Compound	Space group	observed	Theory	Result
hexagonal niobium telluride Nb<sub>3</sub>Te<sub>4</sub>	P6<sub>3</sub>/m, hexagonal	Sommerfeld coefficient 18.69 mJ/(mol K²)	r2SCAN+rVV10	distance to the convex hull 0.0 meV atom⁻¹; cohesive energy E<sub>c</sub> 4.89 eV/atom; electronic DOS g(E<sub>F</sub>) 0.48 per eV per atom; γ<sub>bare</sub> 7.84 mJ/(mol K²); mass per unit volume 7.20 g/cm³; formation energy per atom including spin-orbit coupling -0.553 eV/atom
tetragonal ZrRh<sub>4</sub>Zn<sub>3</sub> intermetallic	P4/mmm, tetragonal	-	DFT-r2SCAN	distance to the convex hull 0.0 meV atom⁻¹; cohesive energy E<sub>c</sub> 4.66 eV/atom; electronic DOS g(E<sub>F</sub>) 0.34 per eV per atom; γ<sub>bare</sub> 6.40 mJ/(mol K²); mass per unit volume 10.17 g/cm³
monoclinic potassium nickel iron chloride KNiFe<sub>2</sub>Cl<sub>8</sub>	C2/m, monoclinic	-	r2SCAN+U+rVV10	distance to the convex hull 95 meV atom⁻¹; electronic DOS g(E<sub>F</sub>) 0.62 per eV per atom; γ<sub>bare</sub> 17.4 mJ/(mol K²); mass per unit volume 2.72 g/cm³
tetragonal IrPdAl<sub>2</sub> intermetallic	P4/mmm, tetragonal	-	DFT-r2SCAN	distance to the convex hull 50 meV atom⁻¹; cohesive energy E<sub>c</sub> 5.53 eV/atom; electronic DOS g(E<sub>F</sub>) 0.30 per eV per atom; γ<sub>bare</sub> 2.88 mJ/(mol K²); mass per unit volume 10.6 g/cm³; formation energy per atom including spin-orbit coupling -0.916 eV/atom